crystal, space group, theory, width of hyperbolic range [eV], mean interband ε2 from 800 to 2500 nm
monoclinic lanthanum copper carbide (LaCuC), #12, r2SCAN, 0.00, 25
Y4Ni3In16, P4/mmm, r2SCAN, 0.00, 49
Y2Pt2Ga, Immm, r2SCAN, 0.00, 28
orthorhombic YbPdIn2 intermetallic, #63, r2SCAN, 0.00, 40
Y3Au4Zn4, Immm, r2SCAN, 0.00, 41
tetragonal NbNi15Sn4 intermetallic, #123, r2SCAN, 0.00, 63
orthorhombic Sr3Au2In3 intermetallic, #63, r2SCAN, 0.00, 33
orthorhombic Mg6GaBi intermetallic, #38, r2SCAN, 0.00, 74
tetragonal Ca2Au2Bi intermetallic, #127, r²SCAN+rVV10, 0.00, 17
NiAs-type IrSn, -, r2SCAN, 0.00, 17
orthorhombic LaCu4Ga intermetallic, #65, r2SCAN, 0.00, 46
La2MgPd3Ge4, P-4m2, r2SCAN, 0.00, 25
rhombohedral calcium nickel germanide (Ca2Ni3Ge), #166, r2SCAN, 0.00, 46
orthorhombic CaAg3In2 intermetallic, #63, r2SCAN, 0.00, 45
trigonal CoNi intermetallic, #164, r2SCAN, 0.00, 34
monoclinic Ba3Sr2Pt2 intermetallic, #12, r2SCAN, 0.00, 29